Simulation summary

formula & symmetry & case & method & result \\
\hline
Mn$_2$CrTe$_6$ & P$\bar{3}$1m, no. 162 & - & r²SCAN+rVV10 & Mn-3d N(E$_F$) per eV per Mn atom 0.082; Cr-3d N(E$_F$) per eV per Cr atom 0.10; Te-5s N(E$_F$) per eV per Te atom 0.004; Te-5p N(E$_F$) per eV per Te atom 0.33 \\
Rb2ThPbSeS3 & Pm & - & r2SCAN meta-GGA & mean Rb-site bond distance (CN = 6) 3.405 Å \\
LaIn(AsO$_4$)$_2$ & I$\bar{4}$, no. 82 & - & r2SCAN meta-GGA & Fröhlich α (electrons) 1.92; electron polaron stabilization energy 101 meV; electron polaron mass 0.49 m_e; hole Fröhlich coupling constant 5.33; binding energy E$_{pol}$ of a hole polaron 295 meV; average energy of the polar longitudinal-optic modes 51 meV \\
Sc$_2$C & P$\bar{3}$m1, no. 164 & at a temperature of 600 K & r2SCAN meta-GGA & third-order anharmonic force in classically sampled thermal configurations as a percent of the harmonic force 22; four-phonon percentage of the total scattering rate of heat-carrying phonons 6; coherence contribution to lattice thermal conductivity in percent 1 \\